PBEsol gives a (010) film of Ag₅Sn (film thickness ~9 Å, {110}-oriented with respect to the parent cubic axes, Cu in place of the outermost Ag) a density of states within about 0.2 eV of the Fermi level of 0.252 states/eV per atom.

r2SCAN gives ScRh₃B₂ (space group No. 191) ([0001]–[11̄00] shear strain: +4.5%) a density of states within about 0.2 eV of the Fermi level of 0.390 states/eV per atom, an energy relative to the unstrained cell of 8.944 meV/atom and a shear stress of 5.049 GPa.

r2SCAN+rVV10 predicts that a (112̄0)-oriented Zr₂NiAsP surface (space group No. 194) (d_slab = 5.7 Å) has a density of states within about 0.2 eV of the Fermi level of 0.609 states/eV per atom.

LAK gives LaNi2AsN (space group Cmcm) (+3% shear strain between [001] and [010]) a density of states within about 0.2 eV of the Fermi level of 0.647 states/eV per atom.

TASK gives CdSnS₂ (space group No. 123) a density of states within about 0.2 eV of the Fermi level of 0.105 states/eV per atom.

PBEsol predicts that a (010)-oriented Ti₂Ni surface (space group No. 63) (d_slab = 8.6 Å) has a density of states within about 0.2 eV of the Fermi level of 1.324 states/eV per atom.

MS0 gives Rh₂CoAl₃ (space group No. 123) a density of states within about 0.2 eV of the Fermi level of 0.222 states/eV per atom, a spin polarisation near the Fermi level of 38.04 % and a largest spin moment on one atom of 0.800 μB.

HSEsol predicts that CaIrPb₂ (space group No. 63) (biaxial ε_∥ = -1%, (001) plane) has a density of states within about 0.2 eV of the Fermi level of 0.372 states/eV per atom, an energy relative to the unstrained cell of 1.113 meV/atom and a mean in-plane stress, positive in tension of -0.864 GPa.